DFT results

rhombohedral NaRhO2(10-14)/tetragonal CdGeAs2(101) heterojunction by r2SCAN+rVV10 with HSE06 band edges => valence-band offset (NaRhO2 minus CdGeAs2) -0.963 eV, conduction-band offset (NaRhO2 minus CdGeAs2) 1.83 eV
La6Mg23Ir [#225] by r2SCAN meta-GGA => per-atom electron population of the occupied La(5d) states 2.7, occupied La 5d band center relative to the Fermi level -1.50 eV, per-atom electron population of the occupied La(4f) states 0.1, occupied La 4f band center relative to the Fermi level -1.45 eV, per-atom electron population of the occupied Ir(5d) states 7.9, occupied Ir 5d band center relative to the Fermi level -3.00 eV
BaMgAg2Au [#44] by r2SCAN meta-GGA => CIE 1976 lightness 86, a* (CIELAB colour) -3, CIELAB b* 6, CIELAB chroma C* 7
PbMn4Se2Te3 [#119] by HSE06 hybrid DFT => magnetization M 2.00 μ_B/atom
SrCa2Se3 [#71] by r2SCAN+rVV10 => per-atom electron population of the occupied Se(4p) states 5.4, mean energy of the filled selenium 4p states measured from the valence band edge -1.42 eV
NbCoAl2 [#123] by r2SCAN meta-GGA => per-atom electron population of the occupied Nb(4d) states 4.4, occupied Nb 4d band center relative to the Fermi level -2.23 eV, per-atom electron population of the occupied Co(3d) states 8.1, occupied Co 3d band center relative to the Fermi level -1.96 eV, per-atom electron population of the occupied Al(3p) states 2.2, occupied Al 3p band center relative to the Fermi level -3.84 eV
Si2SeS3 [#8], phosphorus incorporated on the silicon sublattice (P_Si) by r2SCAN+rVV10 with HSE06 band edges => no-phonon line energy for electron trapping by the defect in charge state +1 1.77 eV, reorganization energy for electron capture by the q = +1 defect 0.59 eV, average phonon energy for electron capture in charge state +1 35 meV, lower-bound estimate of the Huang–Rhys parameter S for electron trapping in charge state +1 16.7, classical electron capture barrier for charge state +1 0.60 eV, emission maximum assuming radiative electron capture by a center of charge +1 1.18 eV
RuCoNiAl3 [#99] by DFT (PBEsol) => B_0 192 GPa